We ran r²SCAN on rhombohedral CaPdGaSn (R3m, #160) and found that its volume-normalized absorption cross section of a small nanosphere in water (400–700 nm) is 24 μm²/μm³ and its volume-normalized absorption cross section of a small nanosphere in water (700–1350 nm) is 7.1 μm²/μm³.

When tetragonal MoFeNi6 (P4/mmm, #123) is calculated with r²SCAN, the rigidity modulus is 96.2 GPa, the tensile modulus is 253 GPa, the Poisson's ratio is 0.32, the ρ_calc is 9.30 g/cm^3, the bulk modulus is 228 GPa and the universal anisotropy is 0.58.

We ran r²SCAN on monoclinic La3Pd4Si2 (C2/m, #12) and found that its N_5d(E_F) of La in states/(eV·La atom) is 0.95, its N_4f(E_F) of La in states/(eV·La atom) is 0.10, its N_4d(E_F) of Pd in states/(eV·Pd atom) is 0.28 and its N_3p(E_F) of Si in states/(eV·Si atom) is 0.82.

When monoclinic B4O5F2 (C2/m, #12) is calculated with r2SCAN+rVV10, the n-type DOS effective mass is 1.2 m_0, the conduction-band effective DOS at room temperature is 3.1e+19 cm^-3, the energy separation to the next conduction band is 1.45 eV, the hole effective mass is 2.2 m_0, the effective hole mass for density of states calculations is 5.6 m_0 and the effective density of states at the valence band edge at room temperature is 3.3e+20 cm^-3.

When tetragonal CaPb4Te5 (I4/m, #87) (temperature: 300) is calculated with Boltzmann equation in r2SCAN+rVV10, the lattice thermal conductivity (κ_xx + κ_yy + κ_zz)/3 at room temperature (r2SCAN, BTE) is 1.43 W/m·K, the minimum principal component of κ_ph(300 K) from the BTE at the r²SCAN level is 1.30 W/m·K, the κ_L,max/κ_L,min at room temperature (r2SCAN, BTE) is 1.30, the average frequency-normalised phonon linewidth at room temperature (Boltzmann transport, r2SCAN) is 4.04 % and the relative coherence contribution to the lattice thermal conductivity at room temperature (BTE, r2SCAN) is 13.29 %.

We ran HSE03 on a (11-20)-oriented film of LiSn3BiTe5 (about 9 Å thick (on the ordered crystal's own axes), with Pb for the outermost Sn) and found that its calculated smallest valence-to-conduction band gap at the same k-point is 0.812 eV.

When Si on the Sb site (Si(Sb)) in double perovskite Ba2InSbO6 is calculated with r2SCAN with HSE06 band edges (remark: further charges may be stable), the (0/-) thermodynamic transition level above the valence band edge is 1.35 eV and the (0/-) thermodynamic transition level below the conduction band edge is 1.27 eV.

When tetragonal HfNbCu2Si4 (P4mm, #99) is calculated with r²SCAN, the first-neighbor distance r(Cu–Si) is 2.39 Å, the Si–Si nearest-neighbor distance is 2.55 Å, the first-neighbor distance r(Nb–Si) is 2.68 Å and the first-neighbor distance r(Hf–Si) is 2.69 Å.

We ran r²SCAN on tetragonal MgCdZn2S4 (I-4, #82) and found that its rigidity modulus is 26 GPa and its tensile modulus is 68 GPa.

We ran r2SCAN with HSE06 band edges on Ga on Al's site in GaAl3N4 (Pmn21) (site 4b at 0.25 0.33 0.5, in the growth that favours it most) and found that its defect formation energy ΔH_D,q (q = 0, E_F = E_V) is 0.10 eV.

We ran r²SCAN on orthorhombic MnCo2Al8 (Cmmm, #65) and found that its atomic volume is 16.3 A^3/atom.

When a-HfO2 covered by crystalline Hf3Nb is calculated with r²SCAN (remark: a learned potential made the glass), the separated-electrode WF is 3.979 eV and the work of adhesion W_ad for rigid separation is 3.965 J m⁻².

When monoclinic Co2Ni2Pt3 (C2/m, #12) is calculated with r2SCAN + spin-orbit coupling, the magnetocrystalline anisotropy constant is 3.13 MJ/m³, the magnetocrystalline anisotropy (MCA) is 0.44 meV per magnetic atom, the anisotropy field is 9.1 T, the hardness parameter κ is 2.29, the BH_max limit is 150 kJ/m³ and the spin-only saturation magnetization μ₀M_s is 0.87 T.

When L12 MnNi3 (Pm-3m) (+2% uniaxial strain along [001]) is calculated with PBEsol+DMFT, the largest long-lived d-shell local moment in the paramagnetic state is 3.453 Bohr magnetons and the largest equal-time local magnetic moment of any d shell is 3.631 Bohr magnetons.

We ran r²SCAN on tetragonal La2Cu4AgGe3 (P-4m2, #115) and found that its R at λ = 450 nm is 47 %, its R at λ = 550 nm is 47 %, its R at λ = 633 nm is 51 % and its R at λ = 650 nm is 52 %.

We ran r²SCAN on hemusite (Cu6SnMoS8) (+3.6% shear strain between [110] and [001]) and found that its directional harmonic mean hole mass ⟨1/m_h*⟩⁻¹ is 0.604 m_0, its ΔE vs. the undeformed cell is 2.639 meV per atom and its shear stress component is 1.171 GPa.

When Sr3Pd3Cu2 (Cmcm) is calculated with r²SCAN, the average Bader volume of Sr is 19.7 Å³, the average Bader volume of Pd is 28.3 Å³ and the average Bader volume of Cu is 19.1 Å³.

We ran LC-ωPBE on monoclinic CrSO4 (C2/c, #15) and found that its optical absorption threshold at 10 per micron is 11.13 eV, its power reflection coefficient at 589 nm is 3.620 %, its n(589 nm) is 1.470, its optical extinction coefficient at a wavelength of 589 nm is 0.000, its n(193 nm) is 1.515 and its optical extinction coefficient at a wavelength of 193 nm is 0.000.

We ran r²SCAN on orthorhombic Ga5P3Se3 (Pmm2, #25) and found that its electron effective mass along a is 0.16 m_0, its electron effective mass along c is 0.25 m_0 and its electron effective mass along [010] is 0.39 m_0.

We ran r2SCAN+rVV10 with HSE06 band edges on the MgI2/MoSeS vdW heterojunction and found that its conduction-band edge of MgI2 above that of MoSeS is 1.83 eV.

We ran r2SCAN+rVV10 on ScAlN2(110) [Pmc2_1] [wurtzite (10-10)]/BeTe(110) [F-43m] and found that its ideal work of separation (W_sep) is 1.25 J m⁻², its minimum distance across the interface d_min is 1.59 Å and its interface dipole is -2.55 eV.

When monoclinic CsKBi2O4 (C2, #5) is calculated with r²SCAN, the energy above the convex hull is 28 meV per atom, the cohesive energy E_c is 3.63 eV/atom, the ρ_calc is 6.07 g/cm^3 and the formation enthalpy with spin-orbit coupling is -1.359 eV/atom.

When tetragonal HfMnPt2 (P4/mmm, #123) is calculated with r²SCAN, the ω_p is 5.34 eV, the v_F,rms is 6.48 ×10⁵ m/s, the ρ·λ is 11.6 ×10⁻¹⁶ Ω m², the lowest plasma frequency ω_p is 3.46 eV, the maximum Drude plasma frequency is 6.07 eV and the ρλ along the most favorable axis is 9.10 ×10⁻¹⁶ Ω m².

We ran r²SCAN on tetragonal Rb2KScF6 and found that its highest LO frequency of the IR-active modes is 544 cm⁻¹.

We ran r²SCAN on tetragonal La2CoAl8 (P4/mmm, #123) and found that its real permittivity ε′ at 633 nm is 1.7 and its ε″(633 nm) is 29.

We ran HSE06 on orthorhombic SmBiW2O9 (Pnma, #62) and found that its heat of formation is -2.31 eV/atom.

We ran r2SCAN+U on monoclinic InGaCrF6 (C2, #5) and found that its In-projected mean phonon frequency is 56 cm⁻¹, its Ga-projected mean phonon frequency is 247 cm⁻¹, its Cr-projected mean phonon frequency is 226 cm⁻¹ and its F-projected mean phonon frequency is 282 cm⁻¹.

When cubic TiTaMoMn (F-43m, #216) is calculated with r²SCAN, the Ti 3d orbital occupancy per atom is 2.8, the centre of gravity of the occupied Ti 3d states with respect to the Fermi energy is -1.68 eV, the Ta 5d orbital occupancy per atom is 4.0, the centre of gravity of the occupied Ta 5d states with respect to the Fermi energy is -2.20 eV, the Mo 4d orbital occupancy per atom is 5.5 and the centre of gravity of the occupied Mo 4d states with respect to the Fermi energy is -1.99 eV.

When the (001) facet of monoclinic Ni5Ge (C2/m, #12) (outermost layer half a layer of Ge, subsurface Ni) is calculated with r²SCAN, the WF is 4.72 eV.

When tetragonal Sc2TaRh9 (P4/mmm, #123) is calculated with r²SCAN, the ω_p is 5.06 eV, the v_F,rms is 4.19 ×10⁵ m/s, the ρ·λ is 9.08 ×10⁻¹⁶ Ω m², the lowest plasma frequency ω_p is 4.77 eV, the maximum Drude plasma frequency is 5.20 eV and the ρλ along the most favorable axis is 8.47 ×10⁻¹⁶ Ω m².

When tetragonal Sr2MnMoO6 (I4/m, #87) is calculated with r2SCAN+U, the m_h (∥ ab) is 6.0 m_0 and the m_h* along c is 0.39 m_0.

When COS (R3m) is calculated with PBEsol+D3(BJ), the calculated smallest valence-to-conduction band gap at the same k-point is 4.655 eV.